Calculated properties

We ran r2SCAN+U on CsNiO2F (Ama2) and found that its volume of the conventional unit cell is 333.8 Å³, its number of formula units Z is 4 and its volume per atom is 16.69 Å³. When Ni₆Sb (R-3m) is calculated with r2SCAN meta-GGA, the volume of the conventional unit cell (hexagonal axes, 21 atoms) is 245.5 Å³.